Crystal & Space group & Case & Method & Remark & Result \\
\hline
orthorhombic BaAcSiO$_3$N & Pnma & (001) face & the study of adsorption in HSE06 (starting from r²SCAN's structures) & at this coverage & adsorption energy of H by HSE06 0.42 eV \\
rhombohedral Cu$_3$TeS$_3$F & R3m & - & TASK & - & hole mass (harmonic mean over directions) 0.683 m_e \\
cubic MgHfIrIn & F$\bar{4}$3m & - & PBEsol+D3(BJ)-ATM & - & mean electron mass 1.07 m_e \\
CoNiCu2 & R3m & - & r2SCAN & - & mean Bader basin volume (Co) 10.9 Å³; mean Bader basin volume (Ni) 11.0 Å³; mean Bader basin volume (Cu) 11.1 Å³ \\
orthorhombic Li$_5$SbS$_4$ & Immm & - & HSE06 & - & theoretical least direct gap 2.27 eV; theoretical band gap with spin-orbit coupling 1.83 eV; theoretical least direct gap with spin-orbit coupling 2.21 eV \\
orthorhombic CsCu$_2$I$_3$ & Cmcm & - & revTPSS & - & theoretical least direct gap 2.05 eV \\
monoclinic HgN$_6$ & C2 & on the lattice of ZnN6 & HSE06 & - & lowest optical phonon at the zone centre (negative if imaginary) -41.77 cm⁻¹ \\
tetragonal Pd$_{12}$CuGa$_3$ & P4/mmm & - & r2SCAN & - & unscreened plasma energy of free electrons 3.70 eV; least unscreened plasma energy over polarisations 3.45 eV; plasmonic quality −ε1/ε2 at 633 nm 0.38; sunlight absorbed by an opaque piece 34 %; daylight through a 10 nm film 22 %; width of hyperbolic range 0.00 eV \\
TlAg3CdTiO6 & P-6c2 & - & r2SCAN & no self-trapped carrier was found & electron self-trapping energy 0.00 eV \\
tetragonal SrAgGaSn$_2$ & I$\bar{4}$m2 & - & r2SCAN & - & electrons per atom (filled shells, Ag 4d) 9.8; band centre from the Fermi level (filled shells, Ag 4d) -5.26 eV; electrons per atom (filled shells, Ga 4s) 1.3; band centre from the Fermi level (filled shells, Ga 4s) -6.31 eV; electrons per atom (filled shells, Ga 4p) 2.2; band centre from the Fermi level (filled shells, Ga 4p) -3.82 eV \\
Sc2Hf2Zr3 & C2/m & - & r2SCAN & - & absorption of a small sphere in water (400 to 700 nm) 14 μm²/μm³; absorption of a small sphere in water (700 to 1350 nm) 5.5 μm²/μm³ \\
tetragonal Cd$_4$SnSiO$_8$ & I$\bar{4}$ & - & r2SCAN & - & lowest optical phonon at the zone centre (negative if imaginary) 43.81 cm⁻¹; mean electronic relative permittivity 3.840; long-wavelength refractive index (mean over directions) 1.960 \\
cubic InW$_4$Se$_8$ & F$\bar{4}$3m & - & r2SCAN & - & sizes of spin moments (with spin-orbit coupling, W) 0.15 μB; net spin moment (with spin-orbit coupling) 0.89 μB per formula unit \\
SrNi2Sb2 & I4/mmm & - & r2SCAN & - & quadrupole coupling size (Ni) 2.63 MHz; highest NQR line (Ni) 1.32 MHz; field gradient Vzz (Sb) 21.5 ×10²¹ V/m²; field gradient's asymmetry (Sb) 0.00; quadrupole coupling size (Sb) 282 MHz; highest NQR line (Sb) 84.7 MHz \\
tetragonal HfTi$_2$Pt$_4$Sb$_4$ & I$\bar{4}$2m & - & PET-MAD-S 1.6 (machine-learned potential) & - & shear modulus (Hill average) 33.80 GPa; Young's modulus (Hill average) 91.49 GPa; elastic constant C11 135.4 GPa; elastic constant C12 92.38 GPa; elastic constant C13 89.58 GPa; elastic constant C33 124.8 GPa \\
tetragonal CsBe$_4$As$_3$ & P4/mmm & - & TPSS & - & hole mass (harmonic mean over directions) 0.274 m_e \\